Calculated properties

| Compound | Space group | Method | Result |
|---|---|---|---|
| RhNaTeO$_6$ | P-31c, No. 163 | r2SCAN | mean spins with what they induce (Rh) 1.99 μB |
| CoBa$_4$I$_2$O$_{12}$ | R-3m, No. 166 | r2SCAN | mean spins with what they induce (Co) 3 μB |